DFT results

Q: What does r2SCAN+rVV10 give for Ge₃AsP₂ [C2/m] (evaluated at temperature T = 600 K)?
A: The median speed of the phonons responsible for heat conduction along the easiest heat-flow direction is 2.1 km s⁻¹ and the κ-weighted median phonon lifetime for transport along the most conductive direction is 17 ps.

Q: What does DFT (r2SCAN) give for YBi₂O₄Cl [P4/mmm] (evaluated at temperature T = 300 K)?
A: The median group velocity vg of the heat carriers in the most thermally resistive direction is 1.3 km s⁻¹ and the median lifetime of heat-carrying phonons along the direction of lowest thermal conductivity is 25 ps.

Q: What does r2SCAN+rVV10 give for CuPdF₄ [P2₁/c] (evaluated at temperature T = 300 K)?
A: The median group velocity vg of the heat carriers in the most thermally resistive direction is 1.2 km s⁻¹ and the median lifetime of heat-carrying phonons along the direction of lowest thermal conductivity is 6.6 ps.

Task: estimate the DFT (r2SCAN) result for PrBi₂O₄Cl [P4/mmm] (evaluated at temperature T = 300 K).
Answer: median group velocity vg of the heat carriers in the most thermally resistive direction 1.0 km s⁻¹ and median lifetime of heat-carrying phonons along the direction of lowest thermal conductivity 18 ps

Q: What does r2SCAN+rVV10 give for InGaSeS₂ [Cmc2₁] (evaluated at temperature T = 300 K)?
A: The median group velocity vg of the heat carriers in the most thermally resistive direction is 1.4 km s⁻¹ and the median lifetime of heat-carrying phonons along the direction of lowest thermal conductivity is 72 ps.

Task: estimate the DFT (r2SCAN) result for ZnB2O4 [C2/c] (at 300 K).
Answer: median group velocity vg of the heat carriers in the most thermally resistive direction 2.5 km s⁻¹ and median lifetime of heat-carrying phonons along the direction of lowest thermal conductivity 5.7 ps

Q: What does r2SCAN+rVV10 give for InGeTe3 [R-3] (at 300 K)?
A: The median speed of the phonons responsible for heat conduction along the easiest heat-flow direction is 1.5 km s⁻¹ and the κ-weighted median phonon lifetime for transport along the most conductive direction is 15 ps.

Q: What does r2SCAN+rVV10 give for FeOCl-type titanium nitride iodide (evaluated at temperature T = 300 K)?
A: The median group velocity vg of the heat carriers in the most thermally resistive direction is 1.6 km s⁻¹ and the median lifetime of heat-carrying phonons along the direction of lowest thermal conductivity is 91 ps.

Q: What does r2SCAN+rVV10 give for Rb₂PdSe₂ [Immm] (evaluated at temperature T = 300 K)?
A: The median speed of the phonons responsible for heat conduction along the easiest heat-flow direction is 1.8 km s⁻¹ and the κ-weighted median phonon lifetime for transport along the most conductive direction is 7.3 ps.

Task: estimate the r2SCAN+rVV10 result for NbSe₂Cl₂ [P1̄] (evaluated at temperature T = 300 K).
Answer: median speed of the phonons responsible for heat conduction along the easiest heat-flow direction 2.6 km s⁻¹ and κ-weighted median phonon lifetime for transport along the most conductive direction 18 ps

Q: What does r2SCAN+rVV10 give for ordered Ba₀.₅Sr₀.₅As₂ [Pm] (evaluated at temperature T = 600 K)?
A: The median speed of the phonons responsible for heat conduction along the easiest heat-flow direction is 1.6 km s⁻¹ and the κ-weighted median phonon lifetime for transport along the most conductive direction is 2.9 ps.

Q: What does r2SCAN+rVV10 give for GaSiAsSe [P3m1] (at 600 K)?
A: The median group velocity vg of the heat carriers in the most thermally resistive direction is 1.2 km s⁻¹ and the median lifetime of heat-carrying phonons along the direction of lowest thermal conductivity is 47 ps.

Task: estimate the DFT (r2SCAN) result for Ca₂BiO₂(AsO₄) [Cmc2₁] (evaluated at temperature T = 300 K).
Answer: median group velocity vg of the heat carriers in the most thermally resistive direction 1.7 km s⁻¹ and median lifetime of heat-carrying phonons along the direction of lowest thermal conductivity 5.0 ps

Task: estimate the r2SCAN+rVV10 result for Cs₂ZrSe₃ [Cmcm] (evaluated at temperature T = 300 K).
Answer: median group velocity vg of the heat carriers in the most thermally resistive direction 1.2 km s⁻¹ and median lifetime of heat-carrying phonons along the direction of lowest thermal conductivity 2.6 ps

Task: estimate the DFT (r2SCAN) result for Ge₃O₄ [Pbam] (evaluated at temperature T = 600 K).
Answer: median speed of the phonons responsible for heat conduction along the easiest heat-flow direction 2.8 km s⁻¹ and κ-weighted median phonon lifetime for transport along the most conductive direction 3.9 ps

Q: What does DFT (r2SCAN) give for La₃ScS₆ [Pnnm] (evaluated at temperature T = 600 K)?
A: The median speed of the phonons responsible for heat conduction along the easiest heat-flow direction is 1.7 km s⁻¹ and the κ-weighted median phonon lifetime for transport along the most conductive direction is 2.7 ps.

Q: What does r2SCAN+rVV10 give for tungsten ditelluride [P6̄m2] (evaluated at temperature T = 600 K)?
A: The median group velocity vg of the heat carriers in the most thermally resistive direction is 1.2 km s⁻¹ and the median lifetime of heat-carrying phonons along the direction of lowest thermal conductivity is 100 ps.

Q: What does DFT (r2SCAN) give for PtInF₆ [P1̄] (evaluated at temperature T = 300 K)?
A: The median speed of the phonons responsible for heat conduction along the easiest heat-flow direction is 2.0 km s⁻¹ and the κ-weighted median phonon lifetime for transport along the most conductive direction is 6.3 ps.

Task: estimate the r2SCAN+U result for O3-lithium chromium oxide (evaluated at temperature T = 300 K).
Answer: median group velocity vg of the heat carriers in the most thermally resistive direction 2.6 km s⁻¹ and median lifetime of heat-carrying phonons along the direction of lowest thermal conductivity 3.8 ps

Q: What does DFT (r2SCAN) give for CaLu₂O₄ [Pnma] (evaluated at temperature T = 300 K)?
A: The median speed of the phonons responsible for heat conduction along the easiest heat-flow direction is 2.1 km s⁻¹ and the κ-weighted median phonon lifetime for transport along the most conductive direction is 3.2 ps.

Task: estimate the DFT (r2SCAN) result for LaPaN₂Te [I4mm] (evaluated at temperature T = 600 K).
Answer: median speed of the phonons responsible for heat conduction along the easiest heat-flow direction 1.9 km s⁻¹ and κ-weighted median phonon lifetime for transport along the most conductive direction 3.3 ps

Q: What does r2SCAN+rVV10 give for InGaS3 [Cmc21] (at 300 K)?
A: The median group velocity vg of the heat carriers in the most thermally resistive direction is 1.6 km s⁻¹ and the median lifetime of heat-carrying phonons along the direction of lowest thermal conductivity is 89 ps.

Q: What does DFT (r2SCAN) give for orthorhombic Eu₂TiO₅ (evaluated at temperature T = 300 K)?
A: The median group velocity vg of the heat carriers in the most thermally resistive direction is 2.8 km s⁻¹ and the median lifetime of heat-carrying phonons along the direction of lowest thermal conductivity is 26 ps.

Task: estimate the r2SCAN+rVV10 result for 3R-molybdenum sulfide selenide (evaluated at temperature T = 600 K).
Answer: median speed of the phonons responsible for heat conduction along the easiest heat-flow direction 2.7 km s⁻¹ and κ-weighted median phonon lifetime for transport along the most conductive direction 15 ps

Task: estimate the DFT (r2SCAN) result for BaMgP2O7 [P21/c] (at 300 K).
Answer: median vg of heat-carrying phonons 2.7 km s⁻¹

Task: estimate the r2SCAN+U result for gillespite II (BaFeSi₄O₁₀) (evaluated at temperature T = 300 K).
Answer: median speed of the phonons responsible for heat conduction along the easiest heat-flow direction 1.7 km s⁻¹

Task: estimate the DFT (r2SCAN) result for Pb2(BO3)F [P63/m] (at 300 K).
Answer: median vg of heat-carrying phonons 1.4 km s⁻¹ and median relaxation time τ of the heat carriers 7.4 ps

Task: estimate the DFT (r2SCAN) result for LaB₂O₄Cl [P1̄] (evaluated at temperature T = 600 K).
Answer: median speed of the phonons responsible for heat conduction along the easiest heat-flow direction 4.5 km s⁻¹ and κ-weighted median phonon lifetime for transport along the most conductive direction 0.43 ps

Q: What does r2SCAN+rVV10 give for Ba₂Bi₂O₂Te₃ [C2/m] (evaluated at temperature T = 300 K)?
A: The median speed of the phonons responsible for heat conduction along the easiest heat-flow direction is 1.2 km s⁻¹ and the κ-weighted median phonon lifetime for transport along the most conductive direction is 6.7 ps.

Q: What does DFT (r2SCAN) give for Ba₂NbWN₅ [Cmc2₁] (evaluated at temperature T = 600 K)?
A: The median group velocity vg of the heat carriers in the most thermally resistive direction is 1.9 km s⁻¹ and the median lifetime of heat-carrying phonons along the direction of lowest thermal conductivity is 9.4 ps.

Q: What does DFT (r2SCAN) give for Gd₂HfO₅ [Pnma] (evaluated at temperature T = 300 K)?
A: The median group velocity vg of the heat carriers in the most thermally resistive direction is 1.7 km s⁻¹ and the median lifetime of heat-carrying phonons along the direction of lowest thermal conductivity is 31 ps.

Task: estimate the DFT (r2SCAN) result for RbBe₂F₅ [C2] (evaluated at temperature T = 300 K).
Answer: median group velocity vg of the heat carriers in the most thermally resistive direction 1.4 km s⁻¹